DFT results

With DFT-r2SCAN, we obtain for orthorhombic Pd₂HgPb₂Bi in Fmm2 a formation energy of -0.2 eV per atom.
With DFT-PBEsol, we obtain for Li3B2 in I41/amd a formation energy of 0.1 eV per atom.